Simulation summary

[Boltzmann equation in PET-OMat, on a structure that the potential relaxed and DFT didn't] AlNiKP₂O₈ (R3, rhombohedral), temperature: 300: Tr(κL)/3 at 300 K (BTE, ML interatomic potential) = 1.76 W/(m K), lattice thermal conductivity along the most conductive direction at 300 K from the Boltzmann transport equation with a machine-learned potential = 2.43 W/(m K), min. principal κL (300 K, BTE, MLIP) = 0.42 W/(m K), ratio of maximum to minimum directional lattice thermal conductivity at 300 K from the Boltzmann transport equation with a machine learning interatomic potential = 5.73, average lattice thermal conductivity without isotope scattering at 300 K from the Boltzmann transport equation with a machine-learned interatomic potential = 1.77 W/(m K), MLIP-BTE average phonon linewidth normalized by frequency at 300 K = 3.62 %